{"formula": "Ge3MnSc5", "sg": "P6_3/mcm, hexagonal", "xc": "r²SCAN", "net moment per formula unit [μB]": 2.37}
{"formula": "O6SSi3", "sg": "Cm, monoclinic", "xc": "r²SCAN+rVV10", "total magnetic moment [μB/formula unit]": 0.00}
{"formula": "CCaMnO5", "sg": "Cm, monoclinic", "xc": "r²SCAN", "remark": "another spin order may be lower", "total magnetization [μB per formula unit]": 3.00}
{"formula": "Lu3Ni2Ge2", "sg": "Pbcm", "xc": "PBE", "magnetic moment per formula unit [μB]": 0.00}
{"formula": "AuCo2V", "sg": "P6_3mc, hexagonal", "xc": "PBE", "remark": "another spin order may be lower", "magnetic moment [μB/formula unit]": 3.83}
{"formula": "NiO11P4", "sg": "P2_1/c, monoclinic", "xc": "r²SCAN+U", "total magnetic moment [μB per formula unit]": 2.00}
{"formula": "A15 AlNb3", "xc": "r²SCAN+rVV10", "magnetic moment [μB per formula unit]": 0.00}
{"formula": "BaCaCr2O6", "sg": "P4/mmm, tetragonal", "xc": "r²SCAN", "remark": "not the ground state", "net moment per formula unit [μB]": 4.0}
{"formula": "AgF6LiRa2", "sg": "Fm-3m, cubic", "xc": "r²SCAN+rVV10", "net moment per formula unit [μB]": 0.00}
{"formula": "Bi8Se3", "sg": "R-3m, rhombohedral", "xc": "r²SCAN+D4", "total magnetization [μB per formula unit]": 0.00}
{"formula": "C2Nd4O", "sg": "R-3m, rhombohedral", "xc": "r²SCAN+D4", "remark": "4f moments left out", "total spin moment [μB per formula unit]": 0.00}
{"formula": "As3NiRh4Sr2", "sg": "P-4m2, tetragonal", "xc": "r²SCAN", "M_tot per f.u. [μ_B]": 0.99}
{"formula": "S2Ta", "sg": "R-3m, rhombohedral", "xc": "optB86b-vdW", "total magnetization [μB per formula unit]": 0.00}
{"formula": "Ni5O6", "sg": "C2/m, monoclinic", "xc": "r²SCAN", "net moment [μB/formula unit]": 0.00}
{"formula": "Fe3NNi", "sg": "Pm-3m, cubic", "xc": "PBEsol", "net magnetic moment [μB/formula unit]": 7.49}
{"formula": "CuMg4O5", "sg": "I4/mmm, tetragonal", "xc": "r²SCAN", "remark": "the magnetic order is undecided", "M_tot per f.u. [μ_B]": 1.0}
{"formula": "GeKNiO4", "sg": "Cc, monoclinic", "xc": "r²SCAN", "total magnetic moment per formula unit [μB]": 0.00}
{"formula": "CoTi2", "sg": "I4/mmm, tetragonal", "xc": "PBEsol", "net moment per formula unit [μB]": 0.20}
{"formula": "Cl6FeK3Na", "sg": "R-3m, rhombohedral", "xc": "LDA", "remark": "another spin order may be lower", "total spin moment [μB per formula unit]": 4.00}
{"formula": "Br3CdCs2I", "sg": "Cc, monoclinic", "xc": "r²SCAN", "net magnetic moment [μB per formula unit]": 0.00}
{"formula": "BaCd3Te4", "sg": "P3_121, trigonal", "xc": "r²SCAN+rVV10", "magnetic moment [μB/formula unit]": 0.00}
{"formula": "MnTi2C2", "sg": "P4/mbm", "xc": "PBE", "total spin moment [μB per formula unit]": 0.00}
{"formula": "Co24Mn5", "sg": "I-43m, cubic", "xc": "r²SCAN", "magnetic moment [μB per formula unit]": 62.05}
{"formula": "Cu5S7Sn2", "sg": "C2, monoclinic", "xc": "r²SCAN", "total spin moment per formula unit [μB]": 0.00}
{"formula": "O5Sn2W", "sg": "P2_1/c, monoclinic", "xc": "r²SCAN", "net magnetic moment [μB per formula unit]": 0.00}
{"formula": "NaCa4Al3O9", "sg": "R-3", "xc": "r²SCAN", "magnetic moment per formula unit [μB]": 0.00}
{"formula": "antiperovskite CFe3Sn", "xc": "r²SCAN", "M_tot per f.u. [μ_B]": 0.00}
{"formula": "BaBr4Zn", "sg": "Pnna, orthorhombic", "xc": "r²SCAN+rVV10", "magnetic moment [μB per formula unit]": 0.00}
{"formula": "BGaMo", "sg": "Cmmm, orthorhombic", "xc": "r²SCAN", "magnetic moment [μB/formula unit]": 0.00}
{"formula": "Ir3Mn3Pd2", "sg": "P4mm, tetragonal", "xc": "r²SCAN", "net magnetic moment [μB/formula unit]": 0.00}
{"formula": "CoGa2SSe3", "sg": "P1, triclinic", "xc": "TASK", "remark": "not the ground state", "total magnetic moment [μB per formula unit]": 3.00}
{"formula": "CoNbO7Sr3", "sg": "Aea2, orthorhombic", "xc": "r²SCAN", "magnetic moment [μB per formula unit]": 0.00}